tetragonal PbCaRu₂O₆ in I4̄2m by optB88-vdW -> cell volume (Z = 2) 243.8 Å³
PI3 in P63 by LDA -> cell volume (8 atoms) 274.2 Å³
monoclinic NiCuAg₂ in C2/m by EAM (force field) -> cell volume 117.9 Å³, number of formula units Z 2
tetragonal Al₃Mo₂Cu in P4/mmm by HISS -> cell volume (6 atoms) 88.63 Å³
YLuFe2In4 in Amm2 by r²SCAN -> cell volume (16 atoms) 340.7 Å³
hexagonal ReB₂ in P6₃/mmc by revPBE+D3 -> cell volume 53.40 Å³, number of formula units Z 2
monoclinic Ga₂AlSbAs₂ in Cm by r²SCAN -> cell volume 297.3 Å³, number of atoms in the cell 12
Rh2CuSi in Immm by r²SCAN -> cell volume 99.57 Å³, number of formula units Z 2, volume per atom 12.45 Å³